[DFT-r2SCAN] NOPu2 (#166): D(E_F) with spin-orbit interaction = 0.83 per eV per atom
[DFT-r2SCAN] In4PtSr (#63): D(E_F) with spin-orbit interaction = 0.32 per eV per atom
[DFT-r2SCAN] Ti8NiAu3 (P4/mmm): D(E_F) with spin-orbit interaction = 0.49 per eV per atom
[DFT-r2SCAN] Hf4FeIr3 (I4/mmm): D(E_F) with spin-orbit interaction = 0.52 per eV per atom, cohesive energy including spin-orbit coupling = 6.80 eV atom⁻¹
[r²SCAN+rVV10] La3PTe2 (C2/m): D(E_F) with spin-orbit interaction = 0.47 per eV per atom
[DFT-r2SCAN] Ba2Ga3GePt4 (#115): D(E_F) with spin-orbit interaction = 0.55 per eV per atom
[DFT-r2SCAN] MnPt9Sb2 (P4/mmm): D(E_F) with spin-orbit interaction = 0.39 per eV per atom
[DFT-r2SCAN] Ge2In6Pt (#189): D(E_F) with spin-orbit interaction = 0.40 per eV per atom
[DFT-r2SCAN] CaRhIrAl2 (P4/nmm): D(E_F) with spin-orbit interaction = 0.34 per eV per atom, cohesive energy including spin-orbit coupling = 5.02 eV atom⁻¹
[r²SCAN+rVV10] NiTa2Te5 (#63): D(E_F) with spin-orbit interaction = 0.22 per eV per atom
[r²SCAN+U] FeO6RhSb (#163): D(E_F) with spin-orbit interaction = 0.25 per eV per atom
[DFT-r2SCAN] B6ScTa2 (#191): D(E_F) with spin-orbit interaction = 0.20 per eV per atom, cohesive energy including spin-orbit coupling = 7.12 eV atom⁻¹